First-principles data

When InCrSn2Cl8 in P-1 is calculated with r2SCAN+U+rVV10, the indium electric field gradient (Vzz) is -5.64 ×10²¹ V/m², the η of the EFG at In is 0.11, the size of the In NMR quadrupolar coupling CQ is 105 MHz, the highest In NQR frequency is 17.5 MHz, the chromium electric field gradient (Vzz) is 2.61 ×10²¹ V/m² and the η of the EFG at Cr is 0.16. When CsRb2GaBi2 in Ibam is calculated with r2SCAN+rVV10, the cesium electric field gradient (Vzz) is -13.9 ×10²¹ V/m², the η of the EFG at Cs is 0.12, the size of the Cs NMR quadrupolar coupling CQ is 1.15 MHz, the highest Cs NQR frequency is 0.247 MHz, the rubidium electric field gradient (Vzz) is -5.42 ×10²¹ V/m² and the η of the EFG at Rb is 0.39.